Computed values

Crystal; Space group; Theory; Result
Ta3PdAg; I4mm, tetragonal; r2SCAN; "volume of the conventional unit cell 170.9 Å³; number of atoms in the cell 10; volume per atom 17.09 Å³"
open-framework Si (Si24); Cmcm, orthorhombic; spline MEAM (force field); conventional cell volume (24 atoms) 504.2 Å³